Simulation summary

| crystal | symmetry | case | measured | method | remark | result |
|---|---|---|---|---|---|---|
| CdLiRb2Br5 | Cmc21 | - | - | r2SCAN+rVV10 | - | principal component of the electric field gradient at the lithium site 0.092 ×10²¹ V/m²; Li-site field-gradient asymmetry parameter 0.72; magnitude of the Li quadrupole coupling constant 0.089 MHz; maximum lithium nuclear quadrupole resonance (NQR) frequency 0.048 MHz; principal component of the electric field gradient at the cadmium site -6.80 ×10²¹ V/m²; Cd-site field-gradient asymmetry parameter 0.57 |
| IrNi2V | I-4m2 | - | - | r2SCAN | - | single-crystal elastic constant C11 363 GPa; single-crystal elastic constant C12 225 GPa; single-crystal elastic constant C13 220 GPa; single-crystal elastic constant C33 397 GPa; single-crystal elastic constant C44 151 GPa; single-crystal elastic constant C66 190 GPa |
| Th3P4-type Pa3As4 | - | - | - | r2SCAN | - | d ln M/d ln V 1.64; hydrostatic bulk modulus 106 GPa |
| Hg2Ni2Mg3 | Cmmm | - | - | r2SCAN+rVV10, with independent particles | - | thin-film extinction coefficient (k) at λ = 365 nm 3.20; thin-film refractive index (n) at λ = 365 nm 1.40 |
| ThTeSe2 | P21/m | carriers: both | - | HSE06 with spin-orbit coupling where it matters, over all directions | - | conduction-band effective mass 0.25 m_0 |
| SnCl2·2H2O | P21/c | - | - | r2SCAN+rVV10 | - | cell volume per atom 14.3 A^3/atom |
| ZnAgMg2Ba | I4mm | Au_Ag, on 1 of 9 sublattice sites | - | vdW-DF2 | doubtful: it includes the strain energy of another functional's geometry | energy of substitution -0.97 eV |
| ZnZr4C2 | Cmcm | - | - | r2SCAN | - | elongation of the equilibrium morphology 1.03; flatness of the Wulff construction 1.057; relative area of the most exposed facet family in the Wulff construction 40 %; average surface energy γ_avg of the Wulff particle 1.95 J/m²; 5 nm particle formation energy -0.434 eV/atom; equilibrium morphology sphericity 0.92 |
| Pu3NaCs4O12 | Im-3m | - | - | HSE06 | - | theoretical bandgap 2.24 eV |
| SnInRhRu | Pmmm | - | - | r2SCAN | - | unscreened Drude ħω_p 4.22 eV; lowest unscreened intraband plasma energy over electric-field directions 3.90 eV; lowest plasmon energy 16.61 eV; solar energy absorption of an opaque layer 47 %; visible light transmission (VLT) through a 10 nm film 26 %; hyperbolic window width 0.00 eV |
| Ni9YLa2 | R-3m | - | - | r2SCAN | - | cell volume per atom 14.7 A^3/atom |
| IrCo4Nb | F-43m | - | - | r2SCAN | - | niobium site moment -0.33 Bohr magnetons; cobalt site moment 1.96 Bohr magnetons; iridium site moment 0.53 Bohr magnetons |
| AgNiSbS3 | P212121 | Sn on Sb's site | - | HSE06 | - | (0/−1) acceptor level above the valence band 0.56 eV; (0/−1) acceptor level below the conduction band 1.16 eV |
| AlAu2La | R-3m | - | - | r2SCAN | - | D(E_F) with spin-orbit interaction 0.72 per eV per atom |
| FeRaLiF6 | P312 | - | - | r2SCAN+U | - | formation energy -3.27 eV/atom |
| La4As2O4S5 | P1 | - | - | HSE06 | - | theoretical direct gap E_g^dir 2.75 eV; theoretical E_g (with SOC) 2.62 eV |
| ZnNiRuSc | F-43m | - | - | r2SCAN | - | lattice parameter a 6.088 Å |
| CuPdYSi2 | I-4m2 | - | - | r2SCAN | - | K_0 134 GPa |
| Sn4CuPd3La2 | P-4m2 | - | - | r2SCAN | - | shortest Pd–Sn bond length 2.63 Å; shortest Cu–Sn bond length 2.65 Å; shortest La–Sn bond length 3.45 Å |
| cubic perovskite barium titanate | - | - | BaTiO3 (P4mm): formation enthalpy = -397.6 kcal/mol (298 K) | r2SCAN+rVV10 | - | formation energy -3.48 eV/atom |
| AlZr2As | Amm2 | - | - | r2SCAN | - | avg. Bader charge (Zr) 1.12 e; avg. Bader charge (Al) -0.17 e; avg. Bader charge (As) -2.08 e |
| Sr5As3O12F apatite | - | - | - | r2SCAN | - | constant-volume specific heat capacity at 298 K 0.467 J/g·K |
| PtSnO4 | P2/m | - | - | r2SCAN | - | vibrational frequency with the highest IR intensity 592 1/cm; absolute infrared intensity of the most intense band 1671 km/mol; sum of infrared (IR) band intensities 4175 km/mol; largest ω_LO among the polar modes 748 1/cm |
| Sn3RbAs3 | Pnma | 119Sn Mössbauer spectrum | - | r2SCAN+rVV10 | - | average Mössbauer isomer shift (IS) referenced to CaSnO3 or SnO2 2.26 mm/s |